Calculated properties

compound, symmetry, case, method, surface energy [J/m²]
MnCo3, "Immm, orthorhombic", "(001) face, same orientation, cut at a different position", r2SCAN, 2.51
ZrVSi, P4/nmm, "(001) surface, ending in Zr over Si", r2SCAN, 2.09